Within PBEsol+SOC, Cu2Ni3Co [P3m1] (remark: another spin order may be lower) is found to have a total spin moment of 3.14 μB/formula unit.

TaSc2CuN4 [P-3m1] was studied in r2SCAN meta-GGA, where its total spin moment equals 0.00 μB/formula unit.

Within r2SCAN meta-GGA, Ru4HgAg3O12 [R3m] is found to have a total spin moment of 5.02 μB/formula unit.

Within r2SCAN meta-GGA, RhFe7H [I-4m2] is found to have a total spin moment of 19.83 μB/formula unit.

Within WC, FeScLa2O6 [Pm] (remark: another spin order may be lower) is found to have a total spin moment of 4.25 μB/formula unit.

Within r2SCAN+U, Ni3SiO5 [R-3] is found to have a total spin moment of 0.00 μB/formula unit.

CsCl-type CoSi was studied in r2SCAN meta-GGA, where its total spin moment equals 0.92 μB/formula unit.

Within HSE06 hybrid DFT, ZnSiSb2 [I-42d] is found to have a total spin moment of 0.00 μB/formula unit.

Pd3Mn2Ge [C2/m] was studied in r2SCAN meta-GGA, where its total spin moment equals 0.00 μB/formula unit.

Sn3In3Y2 [Pmmm] was studied in r2SCAN meta-GGA, where its total spin moment equals 0.00 μB/formula unit.

NbCo3NiAg [R3m] was studied in DFT-LDA (remark: another spin order may be lower), where its total spin moment equals 2.32 μB/formula unit.

Within rev-vdW-DF2, BeIBr [P3m1] is found to have a total spin moment of 0.00 μB/formula unit.

SrFe2O4 [Cm] was studied in r2SCAN+U, where its total spin moment equals 0.00 μB/formula unit.

Heusler Ru2MnGa [Fm-3m] was studied in vdW-DF3-opt2 (remark: in its own antiferromagnetic order), where its total spin moment equals 0.00 μB/formula unit.

Within DFT (PBEsol), CrS [P63/mmc] (remark: not the ground state) is found to have a total spin moment of 2.38 μB/formula unit.

Bi4Ni3La3 [I-43d] was studied in DFT (PBE), where its total spin moment equals 0.00 μB/formula unit.

Within r2SCAN meta-GGA, V3S4 [P63/m] is found to have a total spin moment of 0.00 μB/formula unit.

Within r2SCAN+rVV10, Ba2BiO3I [P21] is found to have a total spin moment of 0.00 μB/formula unit.

LaRuC2 [Cmcm] was studied in r2SCAN meta-GGA, where its total spin moment equals 0.00 μB/formula unit.

BaPtIn6 [P4/mmm] was studied in r2SCAN+rVV10, where its total spin moment equals 0.00 μB/formula unit.

Within r2SCAN meta-GGA, Ba6Si2O [P21/c] is found to have a total spin moment of 0.00 μB/formula unit.

Zn5Zr4La [P4/mmm] was studied in r2SCAN meta-GGA, where its total spin moment equals 0.17 μB/formula unit.

Within PBE+D3, AgTlSe2 [P-31m] is found to have a total spin moment of 0.00 μB/formula unit.

Within r2SCAN+U, Ce5Hf2O12 [C2/m] is found to have a total spin moment of 4.00 μB/formula unit.

Zn4Pt7Na [I4/mmm] was studied in r2SCAN meta-GGA, where its total spin moment equals 0.00 μB/formula unit.

Within AM05, lawrencite (FeCl2) [R-3m] (remark: it relaxed far from the starting structure) is found to have a total spin moment of 4.00 μB/formula unit.

ZnLuF5 [C2/c] was studied in PBE0, where its total spin moment equals 0.00 μB/formula unit.

Cr3Cu2SbO8 [R-3m] was studied in PBE+U, where its total spin moment equals 0.00 μB/formula unit.

RhCuF6 [R-3] was studied in r2SCAN meta-GGA, where its total spin moment equals 2.0 μB/formula unit.

Ti6Cr2O15 [P-1] was studied in r2SCAN+U, where its total spin moment equals 0.00 μB/formula unit.

Co2CuIn2 [I4/mmm] was studied in vdW-DF-cx+SOC (remark: another spin order may be lower), where its total spin moment equals 2.94 μB/formula unit.

GaAg2BSe4 [Pc] was studied in r2SCAN+rVV10, where its total spin moment equals 0.00 μB/formula unit.